DFT results

Measurements on NaSbO3 (brizziite, R-3) find a density of 4.82 g/cm³ (specific gravity). With r2SCAN meta-GGA, we obtain for NaSbO3 (Fd-3m) a crystal density of 4.74 g cm⁻³, an energy relative to competing phases of 40 meV/atom and a cohesive energy (E_coh) of 4.18 eV/atom.
With MACE-MPA-0 (machine-learned potential), we obtain for Cd3Sn5Se8 (Fmm2, no. 42) (remark: doubtful: it includes the strain energy of another functional's geometry) a ΔEf of -0.27 eV/atom.
With GGA-PBEsol, we obtain for CaPbZrTiO6 (Pm) (+3% biaxial strain in the (010) plane, other dimensions held) (remark: doubtful) a harmonic mean of the directional hole effective masses of 1.627 m_e.
With GGA-PBEsol, we obtain for a (11-20)-oriented NaSbTe2 surface (R-3m, no. 166) (4.4 Å thick) an average distance from each atom to its closest neighbor of 2.847 Å, a separation of the film's two opposite outermost atomic planes of 1.907 Å and a minimum nearest-neighbour distance of 2.773 Å.